Crystal & Space group & Case & Functional & Remark & Result \\
\hline
SnZr$_{2}$HfO$_{8}$ & P-42m & - & WC & doubtful & reciprocal of the direction-averaged inverse hole effective mass 2.129 m_0 \\
PbCs$_{2}$F$_{2}$Br$_{4}$ & I4/mmm & constrained to the Cs$_{2}$PbF$_{2}$Cl$_{4}$ lattice & GGA-PBEsol & doubtful & reciprocal of the direction-averaged inverse hole effective mass 0.800 m_0 \\
AlAgSiTe$_{4}$ & I-4 & - & WC & doubtful & reciprocal of the direction-averaged inverse hole effective mass 0.288 m_0 \\
MgPbSSe & R3m & - & HLE17 & - & reciprocal of the direction-averaged inverse hole effective mass 0.393 m_0 \\
Li$_{2}$KSb & Fm-3m & - & DFT-LDA & - & reciprocal of the direction-averaged inverse hole effective mass 0.225 m_0 \\
CsRbH2BrCl3 & C2 & - & r²SCAN & - & reciprocal of the direction-averaged inverse hole effective mass 1.734 m_0; G$_{H}$ 5.36 GPa; isotropic Young's modulus in the Voigt–Reuss–Hill (VRH) scheme 14.11 GPa; energy relative to the composition-weighted average of CsRbH$_{2}$Cl$_{4}$ and CsRbH$_{2}$Br$_{4}$ in their I422 forms -0.541 meV/atom; ν$_{VRH}$ 0.318; polycrystalline longitudinal elastic wave velocity v$_{l}$ 2.654 km/s \\
rhombohedral Al$_{4}$C$_{3}$ & - & +3.38% shear, axes [0001] and [11-20] & GGA-PBEsol & - & reciprocal of the direction-averaged inverse hole effective mass 0.715 m_0; strain energy 4.305 meV/atom; shear stress component 3.551 GPa \\
Al$_{2}$In$_{3}$P$_{3}$As$_{2}$ & R3m & - & r2SCAN+D3(BJ) & - & reciprocal of the direction-averaged inverse hole effective mass 0.234 m_0 \\
ZnSnPb$_{2}$Te$_{4}$ & Pm & - & GGA-PBEsol & - & reciprocal of the direction-averaged inverse hole effective mass 0.319 m_0 \\
Al$_{4}$Ga$_{3}$As$_{7}$ & I-4m2 & - & DFT-LDA & - & reciprocal of the direction-averaged inverse hole effective mass 0.156 m_0 \\
SnLiNO & Pmmn & - & GGA-PBEsol & doubtful & reciprocal of the direction-averaged inverse hole effective mass 0.790 m_0 \\
Os$_{4}$Si$_{3}$Ge & R3 & - & r²SCAN & - & reciprocal of the direction-averaged inverse hole effective mass 0.844 m_0 \\
TiSnPtS6 & R3 & - & DFT-LDA & doubtful: the gap is so narrow that the bands may be inverted & reciprocal of the direction-averaged inverse hole effective mass 0.872 m_0 \\
orthorhombic ordered Cd0.75Hg0.25S0.25Se0.25Te0.5 & Amm2, no. 38 & - & HSE & - & reciprocal of the direction-averaged inverse hole effective mass 0.204 m_0; energy relative to the composition-weighted average of Hg$_{4}$SSeTe$_{2}$ and Cd$_{4}$SSeTe$_{2}$ in their Amm2 forms 4.671 meV/atom \\
In$_{2}$ScYN$_{4}$ & P2/m & - & mBJ & doubtful & reciprocal of the direction-averaged inverse hole effective mass 0.507 m_0 \\
ScAcTeO$_{6}$ & P312 & - & GGA-PBEsol & - & reciprocal of the direction-averaged inverse hole effective mass 1.657 m_0; G$_{H}$ 51.27 GPa; isotropic Young's modulus in the Voigt–Reuss–Hill (VRH) scheme 135.4 GPa; elastic modulus C$_{11}$ 223.1 GPa; elastic modulus C$_{12}$ 111.9 GPa \\